We ran PBEsol on A15 Zr3Au and found that its unit cell volume is 161.9 Å³ and its number of formula units Z is 2.
When MgZnS2 in Pmc21 is calculated with r2SCAN, the unit cell volume is 168.5 Å³ and the number of formula units Z is 2.
We ran PBEsol on Sr4Ni4Sn2SiGe5 in Cm and found that its unit cell volume is 645.8 Å³, its number of atoms in the cell is 32 and its volume per atom is 20.18 Å³.
We ran r2SCAN on BeHg3Se2Te2 in Pmm2 and found that its unit cell volume (Z = 1) is 231.5 Å³ and its volume per atom is 28.94 Å³.